First-principles data

[r²SCAN+rVV10] Pb2As2Po5 (P-3m1): average Pb Bader charge = 0.53 e, average As Bader charge = -0.01 e, average Po Bader charge = -0.21 e
[r²SCAN+rVV10] TaPtSe5 (Cmcm): average Pt Bader charge = 0.12 e, average Ta Bader charge = 1.85 e, average Se Bader charge = -0.39 e